Calculated properties

Task: estimate the r2SCAN + spin-orbit coupling result for KCd2RhF8 [P2/m].
Answer: valence split off energy 0.23 eV, valence spin splitting 0.00 meV, valence spin splitting coefficient α 0.00 eV Å, conduction spin splitting 0.00 meV and conduction spin splitting coefficient α 0.00 eV Å

Task: estimate the r2SCAN+rVV10 shifted to the HSE06 gap result for Ba2SrB2S6 [C2/m].
Answer: refractive index at long wavelengths 2.13, electronic permittivity 4.55, refractive index at 589 nm 2.22, birefringence at long wavelengths 0.245, birefringence at 589 nm 0.291 and Abbe number 18

Task: estimate the r²SCAN result for LiNbO2 [P63/mmc].
Answer: lattice thermal conductivity in its best direction at 300 K by the Boltzmann equation in r2SCAN 27.82 W/(m K)

Task: estimate the r²SCAN result for La$_3$YIn [Cmcm].
Answer: bulk modulus 35 GPa

Q: What does HSE06 + spin-orbit coupling give for an AlGaSb (Al content 50%)/AlGaSb (Al content 93.75%) heterostructure on GaSb(001)?
A: The electron barrier from the first layer into the second is 0.042 eV, the hole barrier from the first layer into the second is 0.197 eV, the theoretical first layer's gap is 1.184 eV and the theoretical second layer's gap is 1.423 eV.

Task: estimate the r2SCAN+rVV10 with HSE06 band edges result for the Dy$_2$O$_3$(110) (Ia$\bar{3}$)/MgS(100) (Fm$\bar{3}$m) heterojunction (remark: 4f levels left out).
Answer: valence offset (film less substrate) -2.02 eV and conduction offset (film less substrate) -0.36 eV

Task: estimate the r2SCAN + spin-orbit coupling result for C18H13FO2 [P21].
Answer: r2SCAN gap with the coupling 2.08 eV

Q: What does r2SCAN shifted to the HSE06 gap give for Tl2ThU3O12 [R-3m]?
A: The refractive index at long wavelengths is 1.98, the electronic permittivity is 3.91, the refractive index at 589 nm is 2.04, the birefringence at long wavelengths is 0.012, the birefringence at 589 nm is 0.000 and the Abbe number is 22.

Task: estimate the HSE result for LiTl$_2$PSe$_4$ [I$\bar{4}$].
Answer: theoretical band gap 2.2 eV

Q: What does r²SCAN give for Si in dilute solid solution in epsilon-TaN [P$\bar{6}$2m] (remark: it replaces Ta)?
A: The heat of solution at saturation is 2.90 eV.

Task: estimate the r2SCAN+rVV10 result for the (01$\bar{1}$5) facet of Mg$_4$TeSe$_3$ [R$\bar{3}$m].
Answer: surface energy 0.5 J/m²

Task: estimate the r²SCAN result for Ag$_3$FeF$_8$ [P1].
Answer: net moment 0.0 μB per atom